ScRh6Ga5 (Cmmm)
functional: r²SCAN+SOC
volume of the unit cell (Z = 2): 334.4 Å³
volume per atom: 13.93 Å³

LaYSi2 (Amm2)
functional: DFT-r2SCAN
volume of the unit cell: 191.2 Å³
number of atoms in the cell: 8
volume per atom: 23.90 Å³

MgGa2SnN4 (Pc)
functional: DFT-r2SCAN
volume of the unit cell: 201.0 Å³
number of atoms in the cell: 16
volume per atom: 12.56 Å³

MoRu2IrO8 (Pm)
functional: DFT-r2SCAN
volume of the unit cell (12 atoms): 128.9 Å³

GeTa52Se27 (I4)
functional: r²SCAN+D4
volume of the unit cell (Z = 2): 3976 Å³

TaNb2WRu2 (P4mm)
functional: DFT-PBEsol
volume of the unit cell (6 atoms): 95.00 Å³

MoRuN (I-4m2)
functional: DFT-PBE
volume of the unit cell (12 atoms): 143.1 Å³

wurtzite AlAs (P63mc)
functional: MACE-MPA-0+D3(BJ) (machine-learned potential)
volume of the unit cell (4 atoms): 91.59 Å³

GaAl2 (P-3m1)
functional: DFT-r2SCAN
volume of the unit cell: 49.15 Å³
number of atoms in the cell: 3
volume per atom: 16.38 Å³

Ag (R-3m)
functional: EAM (force field)
volume of the unit cell (hexagonal axes, 9 atoms): 154.6 Å³
volume per atom: 17.18 Å³

Ca5Au2Ge2 (Cmce)
functional: DFT-r2SCAN
volume of the unit cell: 942.1 Å³
number of atoms in the cell: 36

TiWO5 (P-1)
functional: r²SCAN+U
volume of the unit cell: 156.9 Å³
number of formula units Z: 2
volume per atom: 11.21 Å³

Sn2Si3 (Imm2)
functional: DFT-r2SCAN
volume of the unit cell: 511.3 Å³
number of formula units Z: 4
volume per atom: 25.57 Å³

PbSbO2Br (I4mm)
functional: SCAN
volume of the unit cell (10 atoms): 195.1 Å³

Ca3ZnO (Pm-3m)
functional: MACE-MPA-0 (machine-learned potential)
volume of the unit cell (5 atoms): 114.1 Å³
volume per atom: 22.81 Å³

Li3Co4Cr3O10 (C2)
functional: r²SCAN+U
volume of the unit cell: 361.6 Å³
number of formula units Z: 2
volume per atom: 9.040 Å³

Ga(OH)2Cl (P2_1/c)
functional: DFT-r2SCAN
volume of the unit cell (Z = 4): 273.6 Å³

SiSn (P-3m1)
functional: GFN1-xTB (tight binding)
volume of the unit cell: 105.4 Å³
number of formula units Z: 2
volume per atom: 26.36 Å³

Sn2HgS3 (I4/mmm)
functional: rVV10
volume of the unit cell (Z = 2): 291.7 Å³
volume per atom: 24.31 Å³

Pt3Cu5 (R-3m)
functional: DFT-PBEsol
volume of the unit cell (hexagonal axes): 311.3 Å³
number of atoms in the cell: 24

Ti2VCN2 (C2/m)
functional: GFN1-xTB (tight binding)
volume of the unit cell: 208.7 Å³
number of formula units Z: 4
volume per atom: 8.694 Å³

quaternary Heusler MnCoNiSn (F-43m)
functional: AM05
volume of the unit cell (16 atoms): 208.8 Å³
volume per atom: 13.05 Å³

monoclinic indium vanadate (C2/m)
functional: SOGGA11
volume of the unit cell (Z = 8): 713.9 Å³
volume per atom: 14.87 Å³

ordered InP0.75As0.25 (P3m1)
functional: DFT (LDA)
volume of the unit cell (8 atoms): 201.4 Å³
volume per atom: 25.18 Å³

C11b Hf2Cu
functional: r²SCAN+rVV10
volume of the unit cell (Z = 2): 109.9 Å³

Ba2CoAl (R3m)
functional: PET-OMat-S (machine-learned potential)
volume of the unit cell (hexagonal axes, 12 atoms): 439.3 Å³

Rb4Sr3UO8 (R-3m)
functional: DFT-r2SCAN
volume of the unit cell (hexagonal axes): 912.0 Å³
number of formula units Z: 3
volume per atom: 19.00 Å³

LaZn2B (P6222)
functional: DFT-PBE
volume of the unit cell: 228.5 Å³
number of atoms in the cell: 12
volume per atom: 19.04 Å³

Y2NiOs3 (P6_3/mmc)
functional: DFT-r2SCAN
volume of the unit cell: 207.6 Å³
number of formula units Z: 2
volume per atom: 17.30 Å³

Y2BiO2 (I4/mmm)
functional: DFT (LDA)
volume of the unit cell: 191.4 Å³
number of atoms in the cell: 10
volume per atom: 19.14 Å³

BaMgPt2In (I-4m2)
functional: DFT (LDA)
volume of the unit cell (10 atoms): 222.1 Å³

Ga4As3P (P-43m)
functional: GFN1-xTB (tight binding)
volume of the unit cell: 188.7 Å³
number of formula units Z: 1